Computed values

## Zr$_{5}$Al$_{11}$ [P4mm]
r2SCAN meta-GGA results
absorption of a small sphere in water (400 to 700 nm): 11 μm²/μm³
absorption of a small sphere in water (700 to 1350 nm): 4.4 μm²/μm³

## YSc$_{2}$P$_{3}$ [P$\bar{3}$m1]
r2SCAN meta-GGA results
absorption of a small sphere in water (400 to 700 nm): 13 μm²/μm³
absorption of a small sphere in water (700 to 1350 nm): 4.1 μm²/μm³

## CdPd$_{3}$O$_{4}$ [Pm$\bar{3}$n]
r2SCAN meta-GGA results
absorption of a small sphere in water (400 to 700 nm): 17 μm²/μm³
absorption of a small sphere in water (700 to 1350 nm): 4.6 μm²/μm³

## Sc2MgGa2 [P4/mbm]
r2SCAN meta-GGA results
absorption of a small sphere in water (400 to 700 nm): 22 μm²/μm³
absorption of a small sphere in water (700 to 1350 nm): 7.0 μm²/μm³

## Ca$_{2}$Pd$_{4}$AgGa$_{3}$ [P$\bar{4}$m2]
r2SCAN meta-GGA results
absorption of a small sphere in water (400 to 700 nm): 28 μm²/μm³
absorption of a small sphere in water (700 to 1350 nm): 4.3 μm²/μm³

## Zr$_{3}$Rh$_{2}$Si$_{3}$ [Cmcm]
r2SCAN meta-GGA results
absorption of a small sphere in water (400 to 700 nm): 13 μm²/μm³
absorption of a small sphere in water (700 to 1350 nm): 5.3 μm²/μm³

## Zr$_{3}$NiPtAuZn$_{3}$ [P$\bar{6}$]
r2SCAN meta-GGA results
absorption of a small sphere in water (400 to 700 nm): 14 μm²/μm³
absorption of a small sphere in water (700 to 1350 nm): 4.8 μm²/μm³

## Pt$_{2}$AuZn$_{6}$ [Immm]
r2SCAN meta-GGA results
absorption of a small sphere in water (400 to 700 nm): 18 μm²/μm³
absorption of a small sphere in water (700 to 1350 nm): 3.1 μm²/μm³

## ScPd$_{2}$Sb [Fm$\bar{3}$m]
r2SCAN meta-GGA results
absorption of a small sphere in water (400 to 700 nm): 18 μm²/μm³
absorption of a small sphere in water (700 to 1350 nm): 3.7 μm²/μm³

## Ta$_{8}$CN$_{7}$ [Fm$\bar{3}$m]
r2SCAN meta-GGA results
absorption of a small sphere in water (400 to 700 nm): 11 μm²/μm³
absorption of a small sphere in water (700 to 1350 nm): 0.89 μm²/μm³

## SrCu$_{2}$P$_{2}$ [I4/mmm]
r2SCAN meta-GGA results
absorption of a small sphere in water (400 to 700 nm): 11 μm²/μm³
absorption of a small sphere in water (700 to 1350 nm): 3.2 μm²/μm³

## In [Fddd]
r2SCAN meta-GGA results
absorption of a small sphere in water (400 to 700 nm): 3.9 μm²/μm³
absorption of a small sphere in water (700 to 1350 nm): 1.1 μm²/μm³

## Y$_{8}$NSe$_{3}$S$_{4}$ [R$\bar{3}$m]
r2SCAN meta-GGA results
absorption of a small sphere in water (400 to 700 nm): 41 μm²/μm³
absorption of a small sphere in water (700 to 1350 nm): 8.6 μm²/μm³

## Mg$_{7}$Rh$_{2}$Sn$_{2}$ [Immm]
r2SCAN meta-GGA results
absorption of a small sphere in water (400 to 700 nm): 16 μm²/μm³
absorption of a small sphere in water (700 to 1350 nm): 6.2 μm²/μm³

## FeNi2ZnC [P4/mmm]
r2SCAN meta-GGA results
absorption of a small sphere in water (400 to 700 nm): 18 μm²/μm³
absorption of a small sphere in water (700 to 1350 nm): 4.3 μm²/μm³

## HfNb$_{4}$Sb$_{4}$ [I4/m]
r2SCAN meta-GGA results
absorption of a small sphere in water (400 to 700 nm): 14 μm²/μm³
absorption of a small sphere in water (700 to 1350 nm): 5.2 μm²/μm³

## La3Pt4In4 [Immm]
r2SCAN meta-GGA results
absorption of a small sphere in water (400 to 700 nm): 16 μm²/μm³
absorption of a small sphere in water (700 to 1350 nm): 6.4 μm²/μm³

## Hf$_{2}$V$_{3}$Ga [R$\bar{3}$m]
r2SCAN meta-GGA results
absorption of a small sphere in water (400 to 700 nm): 14 μm²/μm³
absorption of a small sphere in water (700 to 1350 nm): 5.0 μm²/μm³

## ScRhPdSn [F$\bar{4}$3m]
r2SCAN meta-GGA results
absorption of a small sphere in water (400 to 700 nm): 15 μm²/μm³
absorption of a small sphere in water (700 to 1350 nm): 8.9 μm²/μm³

## YSc2Pd4Ga [R-3m]
r2SCAN meta-GGA results
absorption of a small sphere in water (400 to 700 nm): 24 μm²/μm³
absorption of a small sphere in water (700 to 1350 nm): 6.5 μm²/μm³

## BaCaPt$_{2}$Sn$_{4}$ [Amm2]
r2SCAN meta-GGA results
absorption of a small sphere in water (400 to 700 nm): 16 μm²/μm³
absorption of a small sphere in water (700 to 1350 nm): 8.4 μm²/μm³

## Sr$_{2}$Ag$_{4}$ZnSn$_{3}$ [P$\bar{4}$m2]
r2SCAN meta-GGA results
absorption of a small sphere in water (400 to 700 nm): 30 μm²/μm³
absorption of a small sphere in water (700 to 1350 nm): 5.5 μm²/μm³

## Ca$_{2}$ScRh$_{4}$As$_{3}$ [P$\bar{4}$m2]
r2SCAN meta-GGA results
absorption of a small sphere in water (400 to 700 nm): 15 μm²/μm³
absorption of a small sphere in water (700 to 1350 nm): 7.1 μm²/μm³

## Ca$_{4}$AlSi$_{3}$ [Pmm2]
r2SCAN meta-GGA results
absorption of a small sphere in water (400 to 700 nm): 14 μm²/μm³
absorption of a small sphere in water (700 to 1350 nm): 5.5 μm²/μm³